- orthorhombic LaGaAs₂ (lanthanum gallium arsenide) [#62]: HSE06 magnetic moment 0.00 μB/formula unit
- Cs2NaCrF6 [Fm-3m]: r2SCAN magnetic moment 3.0 μB/formula unit
- RbGeCl3 [Pc]: r2SCAN+rVV10 magnetic moment 0.00 μB/formula unit
- kagome Fe₃Sn₂ [#166]: rev-vdW-DF2 magnetic moment 6.08 μB/formula unit
- rhombohedral Nb₃CrN₄ (niobium chromium nitride) [#166]: SCAN+rVV10 (remark: doubtful; another spin order may be lower) magnetic moment 2.26 μB/formula unit
- monoclinic Ca₂Pt₂Sn intermetallic [#15]: r2SCAN+rVV10 magnetic moment 0.00 μB/formula unit
- Rb2CoC2O6 [Fdd2]: PBE+U magnetic moment 0.00 μB/formula unit
- orthorhombic Zr₂TiPd₂In₃ intermetallic [#38]: v2-sregTM magnetic moment 0.08 μB/formula unit
- tetragonal NiCrF₆ (nickel chromium fluoride) [#87]: r2SCAN+U magnetic moment 4.0 μB/formula unit
- orthorhombic Ti₂ZnN (titanium zinc nitride) [#63]: r2SCAN magnetic moment 0.00 μB/formula unit
- monoclinic Ti₂Cr₆C₄AsP₃ [#8]: PBEsol (remark: another spin order may be lower) magnetic moment 2.73 μB/formula unit
- trigonal Li₃CeSb₂ (lithium cerium antimonide) [#164]: PBEsol (remark: other calculations of this phase find no net moment) magnetic moment 0.96 μB/formula unit
- orthorhombic ScBO₃ [#63]: r2SCAN magnetic moment 0.00 μB/formula unit
- rhombohedral BiCuInSe₄ (bismuth copper indium selenide) [#160]: r2SCAN+rVV10 magnetic moment 0.00 μB/formula unit
- Co4PtNi [P6/mmm]: HSE06 magnetic moment 9.23 μB/formula unit
- hexagonal ScMnPb intermetallic [#189]: vdW-DF (remark: another spin order may be lower) magnetic moment 2.51 μB/formula unit
- monoclinic Cu₁₆HgCd₇Si₈S₃₂ [#8]: HSE06 magnetic moment 0.00 μB/formula unit
- orthorhombic FeI₄ (iron iodide) [#65]: r2SCAN+rVV10 (remark: doubtful: it relaxed to a cell whose proportions differ from the given one's by over 8%) magnetic moment 0.00 μB/formula unit
- hexagonal CoAg intermetallic [#187]: PBEsol (remark: another spin order may be lower) magnetic moment 1.78 μB/formula unit
- La2FeRhO6 [P21/c]: r2SCAN (remark: the magnetic order is undecided) magnetic moment 5.0 μB/formula unit
- trigonal PdTl₆O₂ (palladium thallium oxide) [#162]: HSE06 magnetic moment 0.00 μB/formula unit
- K2Hg3Cd3Po4Te3 [P3]: r2SCAN+rVV10 magnetic moment 0.00 μB/formula unit
- monoclinic MnSiP₅ [#12]: r2SCAN magnetic moment 0.00 μB/formula unit
- tetragonal LaAlCrS₄ (lanthanum aluminum chromium sulfide) [#82]: r2SCAN+rVV10 magnetic moment 0.00 μB/formula unit